Simulation summary

rhombohedral KAlS$_2$ in R$\bar{3}$m was studied in r2SCAN, where its enthalpy of formation equals -1.37 eV/atom.